Calculated properties

Compound	Space group	Case	Theory	Result
Ba2CuAu	#194	uniaxially strained by -1.5% along [1-100]	GGA-PBEsol	lowest Γ-point phonon frequency excluding acoustic modes (imaginary reported as negative) 11.82 cm-1
TiGeO4	I41/a	-	r²SCAN	lowest Γ-point phonon frequency excluding acoustic modes (imaginary reported as negative) 137.8 cm-1; orientation-averaged phonon thermal conductivity at 300 K 5.454 W m⁻¹ K⁻¹; lattice thermal conductivity perpendicular to the c axis at 300 K 6.450 W m⁻¹ K⁻¹; c-axis lattice thermal conductivity at 300 K 3.461 W m⁻¹ K⁻¹; κl,avg (300 K, no isotope scattering) 5.488 W m⁻¹ K⁻¹
Cd3Zn4Se7	#160	biaxially strained by -1% in the (0001) plane	Stillinger-Weber (force field)	lowest Γ-point phonon frequency excluding acoustic modes (imaginary reported as negative) 27.50 cm-1
B1 ScSe	-	+2% (001) biaxial strain, out-of-plane dimension fixed	r²SCAN	lowest Γ-point phonon frequency excluding acoustic modes (imaginary reported as negative) 207.2 cm-1